crystal & space group & functional & unit cell volume (16 atoms) [Å³] & volume per atom [Å³] \\
\hline
AgGaSeS & Cc & HSE06+D3 & 357.0 & 22.31 \\